MS1 predicts that tetragonal Ti2MoAl (P4/mmm, tetragonal) has a volume of the unit cell of 64.50 Å³ and a number of atoms in the cell of 4.
DFT-HSE06 predicts that LiBC (I4/mcm) has a unit cell volume (24 atoms) of 211.4 Å³.
DFT-r2SCAN gives Fe5Si (Cmmm) a conventional cell volume of 138.9 Å³, a number of formula units Z of 2 and a volume per atom of 11.58 Å³.
DFT (LDA) predicts that trigonal BaCd2P2 (P-3m1, trigonal) has a unit-cell volume (5 atoms) of 120.2 Å³.
DFT-PBE gives orthorhombic Nb4Cr2Ga5 (Ibam, orthorhombic) a volume of the conventional unit cell (Z = 4) of 689.0 Å³.
DFT-r2SCAN predicts that orthorhombic PdPt2Pb7 (Fmm2, orthorhombic) has a unit cell volume (80 atoms) of 2038 Å³ and a volume per atom of 25.47 Å³.
DFT-PBEsol predicts that trigonal PbGeSi2O8 (P3m1, trigonal) has a unit cell volume (12 atoms) of 250.3 Å³.
SevenNet-0+D3(BJ) (machine-learned potential) gives triclinic Zn4Sn4PNAs6 (P1, triclinic) a unit cell volume (16 atoms) of 369.1 Å³ and a volume per atom of 23.07 Å³.